DFT results

- HfO$_{2}$ in Pca2$_{1}$, V$_{\mathrm{Hf}}$-V$_{\mathrm{O}}$ complex: DFT (r2SCAN) (remark: v_Hf–v_O(-4) may not be converged; v_Hf–v_O(-6) may not be converged) (4−/6−) transition level above the valence band 4.93 eV
- ZnTe in P63mc, Te on Zn's site, site 2b at 1/3 2/3 0.75: r2SCAN+rVV10 with HSE06 band edges (remark: further charges may be stable) (2+/+) double donor level above the valence band 0.17 eV, (2+/+) double donor level below the conduction band 2.16 eV, (+/0) donor level above the valence band 0.48 eV, (+/0) donor level below the conduction band 1.84 eV, (0/2−) transition level above the valence band 1.43 eV, (0/2−) transition level below the conduction band 0.90 eV
- M-type HoTaO$_{4}$, Cl$_{\mathrm{O}}$, Wyckoff position 8f (0.16, 0.29, 0.66): r2SCAN with HSE06 band edges (remark: further charges may be stable; 4f levels left out) (+/0) donor level above the valence band 4.23 eV, (+/0) donor level below the conduction band 1.49 eV
- cubic Y2O3 in Ia-3, C on Y's site, site 24d at 0.28 0 0.25: DD-RSH-CAM (+/−) transition level above the valence band 4.81 eV, (+/−) transition level below the conduction band 2.24 eV, (−/2−) double acceptor level above the valence band 6.36 eV, (−/2−) double acceptor level below the conduction band 0.70 eV, (2−/3−) triple acceptor level above the valence band 6.48 eV, (2−/3−) triple acceptor level below the conduction band 0.57 eV
- K2NiF4-type Ca$_{2}$SiO$_{4}$, Ca$_{\mathrm{i}}$: r2SCAN with HSE06 band edges (remark: further charges may be stable) (2+/+) double donor level above the valence band 5.16 eV, (2+/+) double donor level below the conduction band 0.97 eV, (+/0) donor level above the valence band 5.64 eV, (+/0) donor level below the conduction band 0.49 eV
- Sr3P6O6N8 in P-3, N on O's site: r2SCAN with HSE06 band edges (+/0) donor level above the valence band 0.38 eV, (+/0) donor level below the conduction band 5.64 eV, (0/−) acceptor level above the valence band 1.39 eV, (0/−) acceptor level below the conduction band 4.62 eV
- SrY$_{2}$O$_{4}$ in Cmcm, F$_{\mathrm{O}}$, multiplicity 4, Wyckoff letter c, fractional position 0, 0.45, 0.25: hybrid DFT (HSE06) (+/0) donor level above the valence band 4.67 eV, (+/0) donor level below the conduction band 0.03 eV
- Ba$_{2}$VN$_{3}$ in Cmce, W$_{\mathrm{V}}$: r2SCAN with HSE06 band edges (remark: further charges may be stable) (+/0) donor level above the valence band 2.32 eV
- double perovskite La$_{2}$MgGeO$_{6}$, V$_{\mathrm{O}}$: r2SCAN with HSE06 band edges (2+/0) transition level above the valence band 3.32 eV, (2+/0) transition level below the conduction band 2.67 eV
- hafnon (HfSiO$_{4}$), V$_{\mathrm{Hf}}$: PBE0 (remark: the host may rearrange around v_Hf(+1)) (+/0) donor level above the valence band 1.35 eV
- Sc$_{3}$InS$_{6}$ in R3, Cr$_{\mathrm{Sc}}$, 3a (0, 0, 0.2): r2SCAN with HSE06 band edges (2+/+) double donor level above the valence band 0.10 eV, (2+/+) double donor level below the conduction band 2.30 eV, (+/0) donor level above the valence band 0.23 eV, (+/0) donor level below the conduction band 2.17 eV, (0/−) acceptor level above the valence band 2.11 eV, (0/−) acceptor level below the conduction band 0.29 eV
- Te$_{2}$SeO$_{7}$ in Pmn2$_{1}$, Cu$_{\mathrm{i}}$: hybrid DFT (HSE06) (0/−) acceptor level above the valence band 2.13 eV, (0/−) acceptor level below the conduction band 2.42 eV